First-principles data

At the r2SCAN meta-GGA level, NaNd$_{2}$OsO$_{6}$ (space group P2$_{1}$/c) shows an average on-site IFC (Na) of 98 N/m, an average on-site IFC (Nd) of 195 N/m, an average on-site IFC (Os) of 642 N/m and an average on-site IFC (O) of 188 N/m.
According to r²SCAN+U+rVV10, FeSb$_{2}$F$_{8}$ (space group P$\bar{1}$) has an average on-site IFC (Fe) of 177 N/m, an average on-site IFC (Sb) of 300 N/m and an average on-site IFC (F) of 104 N/m.
At the r2SCAN meta-GGA level, Ni$_{4}$Ir (space group I4/m) shows an average on-site IFC (Ni) of 151 N/m and an average on-site IFC (Ir) of 227 N/m.
According to r²SCAN+U, AlVO$_{3}$ (space group P2$_{1}$/m) has an average on-site IFC (Al) of 400 N/m, an average on-site IFC (V) of 321 N/m and an average on-site IFC (O) of 268 N/m.
At the r2SCAN meta-GGA level, Ga$_{4}$As$_{3}$N (space group P$\bar{4}$3m) shows an average on-site IFC (Ga) of 162 N/m, an average on-site IFC (As) of 189 N/m and an average on-site IFC (N) of 166 N/m.
According to r2SCAN meta-GGA, IrWO6 (space group P21/c) has an average on-site IFC (Ir) of 791 N/m, an average on-site IFC (W) of 357 N/m and an average on-site IFC (O) of 246 N/m.
According to r2SCAN meta-GGA, LiAlB$_{2}$O$_{5}$ (space group C2/c) has an average on-site IFC (Li) of 62 N/m, an average on-site IFC (Al) of 473 N/m, an average on-site IFC (B) of 668 N/m and an average on-site IFC (O) of 411 N/m.
At the r²SCAN+rVV10 level, barium gold nitride (Ba₂AuN) (space group R3̄m, No. 166) shows an average on-site IFC (Ba) of 76 N/m, an average on-site IFC (Au) of 28 N/m and an average on-site IFC (N) of 54 N/m.
At the r²SCAN+rVV10 level, LiBH4·H2O (space group P21/c) shows an average on-site IFC (Li) of 60 N/m, an average on-site IFC (H) of 184 N/m, an average on-site IFC (B) of 507 N/m and an average on-site IFC (O) of 575 N/m.
At the r²SCAN+U level, Bi$_{6}$CoO$_{8}$(SO$_{4}$)$_{2}$ (space group C2) shows an average on-site IFC (Bi) of 214 N/m, an average on-site IFC (Co) of 181 N/m, an average on-site IFC (S) of 1164 N/m and an average on-site IFC (O) of 250 N/m.
At the r²SCAN+rVV10 level, C$_{10}$H$_{18}$MnN$_{2}$O$_{8}$ (space group P2$_{1}$/c) shows an average on-site IFC (N) of 779 N/m, an average on-site IFC (H) of 231 N/m, an average on-site IFC (Mn) of 144 N/m, an average on-site IFC (C) of 836 N/m and an average on-site IFC (O) of 441 N/m.
At the r²SCAN+rVV10 level, BiGaAlSe4 (space group P4/nnc) shows an average on-site IFC (Bi) of 86 N/m, an average on-site IFC (Ga) of 160 N/m, an average on-site IFC (Al) of 169 N/m and an average on-site IFC (Se) of 122 N/m.
According to r2SCAN meta-GGA, Sr3ErRhO6 (space group R-3c) has an average on-site IFC (Sr) of 120 N/m, an average on-site IFC (Er) of 302 N/m, an average on-site IFC (Rh) of 497 N/m and an average on-site IFC (O) of 160 N/m.
According to r²SCAN+rVV10, Ta$_{3}$SBr$_{7}$ (space group Cm) has an average on-site IFC (Ta) of 298 N/m, an average on-site IFC (S) of 222 N/m and an average on-site IFC (Br) of 108 N/m.
At the r²SCAN+rVV10 level, CuScTe$_{2}$ (space group R3m) shows an average on-site IFC (Cu) of 72 N/m, an average on-site IFC (Sc) of 96 N/m and an average on-site IFC (Te) of 109 N/m.
According to r2SCAN meta-GGA, Na$_{2}$ReO$_{3}$ (space group P6$_{3}$/mcm) has an average on-site IFC (Na) of 55 N/m, an average on-site IFC (Re) of 857 N/m and an average on-site IFC (O) of 235 N/m.
According to r2SCAN meta-GGA, Ca$_{3}$In$_{2}$P$_{4}$ (space group Pnnm) has an average on-site IFC (Ca) of 73 N/m, an average on-site IFC (In) of 131 N/m and an average on-site IFC (P) of 115 N/m.
At the r2SCAN meta-GGA level, Eu$_{2}$O$_{3}$ (space group C2/m) shows an average on-site IFC (Eu) of 206 N/m and an average on-site IFC (O) of 120 N/m.
According to r2SCAN meta-GGA, NbPd2 (space group Immm) has an average on-site IFC (Nb) of 155 N/m and an average on-site IFC (Pd) of 144 N/m.
At the r2SCAN meta-GGA level, Ca$_{2}$LuRuO$_{6}$ (space group P2$_{1}$/c) shows an average on-site IFC (Ca) of 114 N/m, an average on-site IFC (Lu) of 261 N/m, an average on-site IFC (Ru) of 562 N/m and an average on-site IFC (O) of 184 N/m.
According to r2SCAN meta-GGA, primitive tetragonal Rh₄DyB₄ has an average on-site IFC (Dy) of 107 N/m, an average on-site IFC (Rh) of 210 N/m and an average on-site IFC (B) of 145 N/m.
According to r2SCAN meta-GGA, BeAl$_{2}$S$_{4}$ (space group I$\bar{4}$2m) has an average on-site IFC (Be) of 132 N/m, an average on-site IFC (Al) of 210 N/m and an average on-site IFC (S) of 170 N/m.
According to r²SCAN+rVV10, CuAl$_{2}$Cl$_{8}$ (space group P2$_{1}$/c) has an average on-site IFC (Cu) of 117 N/m, an average on-site IFC (Al) of 262 N/m and an average on-site IFC (Cl) of 102 N/m.
According to r2SCAN meta-GGA, LiCa$_{3}$RuO$_{6}$ (space group R$\bar{3}$c) has an average on-site IFC (Li) of 40 N/m, an average on-site IFC (Ca) of 126 N/m, an average on-site IFC (Ru) of 618 N/m and an average on-site IFC (O) of 176 N/m.